We ran r2SCAN meta-GGA on Ca2AuSi [P2_1/m, monoclinic] and found that its spectral width of the indefinite-permittivity range is 0.12 eV and its avg. Im ε_inter for λ from 800 to 2500 nm is 18.

We ran r2SCAN meta-GGA on Pd5PtAl6 [Immm, orthorhombic] and found that its spectral width of the indefinite-permittivity range is 0.00 eV and its avg. Im ε_inter for λ from 800 to 2500 nm is 5.8.

We ran r2SCAN meta-GGA on Y6Cu2Au [Immm, orthorhombic] and found that its spectral width of the indefinite-permittivity range is 0.00 eV and its avg. Im ε_inter for λ from 800 to 2500 nm is 39.

When Mg2RhPt [P4/mmm, tetragonal] is calculated with r2SCAN meta-GGA, the spectral width of the indefinite-permittivity range is 0.00 eV and the avg. Im ε_inter for λ from 800 to 2500 nm is 37.